[PBE] PbHfTa2Se8 (Cm): volume of the conventional unit cell = 712.6 Å³, number of atoms in the cell = 24
[PBEsol] TiZrNbN3 (Fmm2): conventional cell volume (Z = 4) = 253.8 Å³
[r2SCAN+U] MgMnB2O5 (P-1): volume of the conventional unit cell (Z = 2) = 179.1 Å³, volume per atom = 9.950 Å³
[AM05] B1 CsF: volume of the conventional unit cell = 220.1 Å³, number of formula units Z = 4, volume per atom = 27.52 Å³
[vdW-DF3-opt1] NiAgCu2 (P2/m): unit cell volume = 50.16 Å³, number of formula units Z = 1
[HSE06] Cs2SrCaCl6 (Fm-3m): cell volume = 1381 Å³, number of atoms in the cell = 40
[MEAM (force field)] Cr3Fe (Pm-3n): volume of the conventional unit cell (Z = 2) = 99.82 Å³
[SevenNet-l3i5 (machine-learned potential)] RuNiSi4 (P4/mmm) (remark: doubtful: it relaxed to a cell whose proportions differ from the given one's by over 8%): unit cell volume (Z = 1) = 85.22 Å³
[PBEsol] Sc6ZnSe5 (C2/m): unit cell volume = 471.6 Å³, number of formula units Z = 2, volume per atom = 19.65 Å³
[PBE+D3(BJ)] Zn3S2Se (I-4m2): unit cell volume (12 atoms) = 247.4 Å³
[MACE-MPA-0 (machine-learned potential)] Bi2TiAlO6 (R3): conventional cell volume (hexagonal axes, 30 atoms) = 361.7 Å³
[LDA] RbNaCdO2 (C2/m): unit cell volume = 337.5 Å³, number of formula units Z = 4